First-principles data

crystal & symmetry & theory & result \\
\hline
beta-magnesium hydride & #205 & PET-OMat-S (machine-learned potential) & unit cell volume 112.5 Å³; number of atoms in the cell 12 \\
orthorhombic TiCoSi & #62 & r2SCAN meta-GGA & unit cell volume 153.6 Å³; number of formula units Z 4 \\
trigonal SnNbS2Se2 & #156 & rev-vdW-DF2 & unit cell volume (6 atoms) 134.3 Å³ \\
Mn3In2Cl8 & R-3m & r2SCAN+rVV10 & unit cell volume (hexagonal axes, Z = 3) 1048 Å³ \\
orthorhombic HfPtSi & #62 & r2SCAN meta-GGA & unit cell volume (Z = 4) 192.0 Å³ \\
monoclinic TiTa2NbC4 & #10 & DFT (PBEsol) & unit cell volume 85.89 Å³; number of atoms in the cell 8 \\
tetragonal thallium pertechnetate & - & r2SCAN meta-GGA & unit cell volume 430.1 Å³; number of formula units Z 4; volume per atom 17.92 Å³ \\
monoclinic Na2AgIn3S6 & #12 & DFT-LDA & unit cell volume (Z = 2) 469.6 Å³; volume per atom 19.57 Å³ \\
rhombohedral BiNi2GaO6 & #146 & r2SCAN meta-GGA & unit cell volume (hexagonal axes, Z = 3) 317.9 Å³; volume per atom 10.60 Å³ \\
trigonal InMnVCl6 & #149 & r2SCAN meta-GGA & unit cell volume (Z = 1) 224.6 Å³; volume per atom 24.96 Å³ \\
monoclinic CrZrSe3F & #12 & r2SCAN+rVV10 & unit cell volume 488.9 Å³; number of formula units Z 4 \\
trigonal Hf2Mo2CN3 & #156 & DFT (PBE) & unit cell volume (Z = 1) 89.86 Å³; volume per atom 11.23 Å³ \\
Ta5Ru & Cmmm & HISS & unit cell volume (12 atoms) 205.1 Å³; volume per atom 17.09 Å³ \\
rhombohedral Mg2TeSe & #160 & r2SCAN+rVV10 & unit cell volume (hexagonal axes) 354.7 Å³; number of formula units Z 3 \\
trigonal TiMnAs2 & #164 & r2SCAN meta-GGA & unit cell volume 69.76 Å³; number of formula units Z 1 \\
monoclinic Be2BPN4 & #7 & r2SCAN meta-GGA & unit cell volume (32 atoms) 231.4 Å³; volume per atom 7.230 Å³ \\